First-principles data

Rb4Pt2AsP (Amm2, no. 38) was studied in r2SCAN+rVV10, where its zz component of the As electric-field-gradient tensor in its principal axis system equals 2.31 ×10²¹ V/m², its EFG asymmetry parameter η at the As site equals 0.06, its absolute value of the nuclear quadrupole coupling constant of arsenic equals 17.4 MHz, its position of the highest-frequency peak in the arsenic NQR spectrum equals 8.69 MHz, its zz component of the P electric-field-gradient tensor in its principal axis system equals 4.80 ×10²¹ V/m² and its EFG asymmetry parameter η at the P site equals 0.30.

NaScSn2F8 (P-1, no. 2) was studied in r2SCAN + spin-orbit coupling, where its spin-orbit-induced spin splitting in the valence band equals 0.00 meV, its spin-splitting parameter α of the valence band equals 0.00 eV Å, its spin-orbit-induced spin splitting in the conduction band equals 0.00 meV and its conduction-band spin-splitting coefficient α equals 0.00 eV Å.

a CdTe (110)/OsSi (110) heterostructure was studied in r2SCAN+rVV10 with HSE06 band edges, where its barrier height for holes going from the film to the substrate equals -1.34 eV and its barrier height for electrons going from the substrate to the film equals -0.839 eV.

Within r2SCAN+rVV10, Cs2Ag2ZrSe4 (C222, no. 21) is found to have a Se 4p-band center vs. VBM (occupied states) of -1.98 eV.

Ag3AuTe2 (I4132, no. 214) was studied in r²SCAN (remark: without LO-TO splitting), where its ω_max(Γ) equals 179 1/cm.

CaLa2HfAs4 (P2/m, no. 10) was studied in r2SCAN+rVV10, where its cell volume per atom equals 25.6 Å³/atom.

SrPt2Cu3 (P6/mmm, no. 191) was studied in r²SCAN, where its electronic density of states at the Fermi level N(E_F) equals 0.32 per eV per atom.

W2P3 (C2/m, no. 12) was studied in r²SCAN, where its electronic density of states at the Fermi level N(E_F) equals 0.30 per eV per atom.

Within r²SCAN, ZnIn2S4 (I-42m, no. 121) is found to have a Pugh's ratio B/G of 1.86, a speed of longitudinal sound waves of 4.05 km/s, a transverse sound velocity of 2.27 km/s, an average acoustic velocity of 2.53 km/s, a Debye temp. of 259 K and a lower limit of lattice thermal conductivity of 0.57 W/(m·K).

ordered BaIn0.5Ga0.5 (Amm2, no. 38) was studied in r²SCAN, where its 4s orbital population per Ga atom (occupied states) equals 1.4, its Ga 4s-band center vs. E_F (occupied states) equals -5.72 eV, its 4p orbital population per Ga atom (occupied states) equals 2.8 and its Ga 4p-band center vs. E_F (occupied states) equals -1.44 eV.

Within r2SCAN+rVV10 with HSE06 band edges, TiPtGe (100) contacted by NbPd3 (001) (remark: this method failed a lab check: a barrier's change between two metals on one substrate) is found to have an n-type Schottky barrier of 1.10 eV and a p-type Schottky barrier of 0.40 eV.

Within r2SCAN+rVV10, AuSeO3 (P-1, no. 2) is found to have a Bader partial charge averaged over Au sites of 0.89 e, a Bader partial charge averaged over Se sites of 2.09 e and a Bader partial charge averaged over O sites of -0.99 e.

W4Pt (R-3m, no. 166) (in the V4Pt lattice) was studied in rev-vdW-DF2, where its mean density of states in a window of roughly ±0.2 eV centred on E_F equals 0.760 states/eV per atom.

Within r2SCAN+rVV10, Cu2HfI6 (100) (P21/c, no. 14) is found to have an E_surf of 0.09 J m-2.

Within HSE06, antiperovskite Ni3InN is found to have a calculated electronic band gap of 0.00 eV.

anti-CdCl2-type Y2C (10-17) was studied in r2SCAN+D4, where its E_surf equals 1.08 J m-2.